Crystal & Symmetry & Method & Remark & Result \\
\hline
InScY$_{4}$Sb$_{6}$ & Cm & r2SCAN+SOC & - & unit-cell volume 854.1 Å³; number of atoms in the cell 24 \\
Cu$_{2}$MgSiSeS$_{3}$ & Cm & r2SCAN meta-GGA & - & unit cell volume 309.8 Å³; number of atoms in the cell 16; volume per atom 19.36 Å³ \\
TiCu$_{2}$P$_{2}$ & P$\bar{3}$m1 & r2SCAN meta-GGA & - & unit cell volume (Z = 1) 71.20 Å³; volume per atom 14.24 Å³ \\
Ba2CaZnO4 & Cmmm & DFT-LDA & - & unit cell volume 267.8 Å³; number of atoms in the cell 16 \\
FeS & P6$_{3}$/mmc & DFT-LDA & - & volume of the unit cell (4 atoms) 46.05 Å³; volume per atom 11.51 Å³ \\
NaGaOSe & Pmc2$_{1}$ & r2SCAN+rVV10 & - & cell volume 157.2 Å³; number of formula units Z 2 \\
InGa$_{5}$TlSb$_{7}$ & R3m & HSE06 hybrid DFT & - & unit cell volume (hexagonal axes, 42 atoms) 1298 Å³ \\
Ir$_{4}$HgGa$_{3}$ & P4/mmm & r2SCAN meta-GGA & - & cell volume V 118.5 Å³; number of atoms in the cell 8 \\
Ti6ZnAl5 & Cmmm & r2SCAN meta-GGA & - & volume of the unit cell (Z = 2) 384.5 Å³ \\
α-PdCl2 & Pnnm & optB86b-vdW & - & volume of the unit cell 136.6 Å³; number of formula units Z 2 \\
Y$_{2}$ScNi$_{2}$Bi$_{5}$ & Pm & r2SCAN+rVV10 & - & unit cell volume 512.6 Å³; number of formula units Z 2 \\
RuIrO4 & Pmn21 & r2SCAN meta-GGA & - & cell volume V 127.2 Å³; number of formula units Z 2; volume per atom 10.60 Å³ \\
H$_{5}$NF$_{2}$ & Imm2 & r2SCAN+D3(BJ) & - & unit cell volume 133.9 Å³; number of atoms in the cell 16 \\
PtVF$_{8}$ & Pmna & r2SCAN+U+rVV10 & - & cell volume 238.0 Å³; number of atoms in the cell 20; volume per atom 11.90 Å³ \\
La$_{3}$FeSn & P4mm & r2SCAN meta-GGA & - & unit cell volume 144.7 Å³; number of formula units Z 1 \\
Ti$_{2}$N$_{2}$S & Cmc2$_{1}$ & DFT-LDA & - & unit cell volume 336.3 Å³; number of formula units Z 4 \\
NbWMo6 & P4/mmm & r2SCAN meta-GGA & - & conventional cell volume 127.8 Å³; number of atoms in the cell 8 \\
Mn$_{3}$Fe$_{4}$Co & C2/m & MEAM (force field) & - & cell volume (Z = 2) 188.8 Å³ \\
InGaTe3 & P63/mmc & DFT (PBE) & - & cell volume V (Z = 2) 332.3 Å³ \\
TaW & P2$_{1}$/m & HSE06 hybrid DFT & - & unit cell volume 67.06 Å³; number of formula units Z 2 \\
Sb3AlPAs3 & R3m & PET-OMAD-S (machine-learned potential) & doubtful: it relaxed to a cell whose proportions differ from the given one's by over 8% & unit cell volume (hexagonal axes) 736.4 Å³; number of formula units Z 3 \\
In$_{2}$Ga$_{3}$As$_{5}$ & I$\bar{4}$m2 & r2SCANh & - & unit-cell volume 495.5 Å³; number of atoms in the cell 20; volume per atom 24.78 Å³ \\
C$_{10}$Br$_{8}$N$_{2}$ & P2$_{1}$/c & rVV10 & - & volume of the unit cell (40 atoms) 807.6 Å³ \\
CsRbMg$_{2}$P$_{2}$ & P4mm & DFT (PBEsol) & - & unit-cell volume 163.3 Å³; number of atoms in the cell 6 \\
V5Al & Cmmm & MACE-MPA-0 (machine-learned potential) & - & unit cell volume (12 atoms) 162.7 Å³ \\
MgIn$_{2}$SnO$_{6}$ & Pcca & r2SCAN+rVV10 & - & unit cell volume 978.4 Å³; number of atoms in the cell 80 \\
Li$_{2}$Ga$_{2}$SeS$_{3}$ & C2 & DFT (PBEsol) & - & unit cell volume 327.7 Å³; number of formula units Z 2 \\
Mg$_{3}$ZnTe$_{4}$ & Cmmm & PET-MAD-S 1.6 (machine-learned potential) & - & unit cell volume (16 atoms) 415.3 Å³ \\
MgYRh$_{2}$Ge$_{2}$ & P$\bar{3}$m1 & r2SCAN+SOC & - & volume of the conventional unit cell 104.6 Å³; number of formula units Z 1 \\
Pb$_{2}$Y$_{4}$N$_{3}$ & R$\bar{3}$m & r2SCAN meta-GGA & - & unit cell volume (hexagonal axes, Z = 3) 523.8 Å³ \\
AlB2-type CrB$_{2}$ & P6/mmm & PET-OMat-S (machine-learned potential) & not the ground state & volume of the unit cell (3 atoms) 22.67 Å³ \\
BeSiF$_{6}$ & Imm2 & r2SCAN meta-GGA & - & volume of the unit cell (Z = 2) 181.4 Å³; volume per atom 11.34 Å³ \\